Crystal  Symmetry  System  Functional  Result
RbH2ICl8  P-1  -  r2SCAN+rVV10  density of states effective mass of holes 12 m_0; effective valence band density of states (300 K) 9.9e+20 per cm³; ΔE(VB1–VB2) 0.23 eV
Pt3Au6ZnHg2  Cmm2  +2% biaxial strain in the (100) plane, other dimensions held  DFT (r2SCAN)  lowest zone-centre optic mode frequency (negative when imaginary) 28.12 cm^-1